{"compound": "calcium magnesium antimonide (CaMg2Sb2)", "space_group": "P-3m1", "system": "T/K = 300", "method": "r²SCAN+rVV10", "upper cut-off frequency enclosing 50% of the integrated spectral thermal conductivity κ(ω) for 100 nm grains [cm⁻¹]": 64, "upper cut-off frequency enclosing 90% of the integrated spectral thermal conductivity κ(ω) for 100 nm grains [cm⁻¹]": 110}
{"compound": "palladium oxide (PdO2)", "space_group": "P6_3mc", "system": "T/K = 300", "method": "r²SCAN+rVV10", "upper cut-off frequency enclosing 50% of the integrated spectral thermal conductivity κ(ω) for 100 nm grains [cm⁻¹]": 156, "upper cut-off frequency enclosing 90% of the integrated spectral thermal conductivity κ(ω) for 100 nm grains [cm⁻¹]": 295}
{"compound": "Hf2FeNiBi2", "space_group": "I-42d", "system": "at 600 K", "method": "DFT (r2SCAN)", "upper cut-off frequency enclosing 50% of the integrated spectral thermal conductivity κ(ω) for 100 nm grains [cm⁻¹]": 81, "upper cut-off frequency enclosing 90% of the integrated spectral thermal conductivity κ(ω) for 100 nm grains [cm⁻¹]": 129}
{"compound": "Ta2Ni3S8", "space_group": "Pbam", "system": "at 600 K", "method": "DFT (r2SCAN)", "upper cut-off frequency enclosing 50% of the integrated spectral thermal conductivity κ(ω) for 100 nm grains [cm⁻¹]": 76, "upper cut-off frequency enclosing 90% of the integrated spectral thermal conductivity κ(ω) for 100 nm grains [cm⁻¹]": 163}